DFT results

Fe5Al2 [R-3m] by DFT-r2SCAN → unit cell volume (hexagonal axes, 21 atoms) 256.2 Å³, volume per atom 12.20 Å³
Ti2Mn2SiC3 [P63/mmc] by DFT-r2SCAN → unit-cell volume 165.9 Å³, number of formula units Z 2